Calculated properties

[r2SCAN+rVV10] U2La2Se9 in Pmma: spin polarization of the current = -54 %
[r²SCAN] ordered LiHg0.5Zn0.5F4 in C2/m: spin polarization of the current = -4 %
[r2SCAN+rVV10] TcLa4Cl5 in C2/m: spin polarization of the current = -26 %
[r2SCAN+rVV10] SnPu3Rb4Te8 in R-3m: spin polarization of the current = 69 %
[r2SCAN+U] Co3YRa2O7 in P2/m: spin polarization of the current = 38 %
[r2SCAN+rVV10] U2MnRb2Se6 in C2/m: spin polarization of the current = 100 %